r²SCAN+rVV10 run on Sb4O5Cl2 [P21/c] finished: layer ionisation energy = 7.08 eV, layer electron affinity = 3.53 eV, layer thickness between outermost nuclei = 5.77 Å, layer spacing in the crystal = 6.18 Å, shortest contact between layers = 3.24 Å
r2SCAN run on B-Nb₂O₅ [C2/c] finished: bulk modulus = 122 GPa
r2SCAN run on MgPd2F8 [C2/m] finished: energy above hull = 79 meV/atom, cohesive energy = 3.59 eV/atom, density = 4.77 g/cm³
r2SCAN run on ScBiO₄ [P2/c] finished: field gradient Vzz (Bi) = -11.3 ×10²¹ V/m², field gradient's asymmetry (Bi) = 0.09, quadrupole coupling size (Bi) = 115 MHz, highest NQR line (Bi) = 19.2 MHz, field gradient Vzz (Sc) = 1.81 ×10²¹ V/m², field gradient's asymmetry (Sc) = 0.45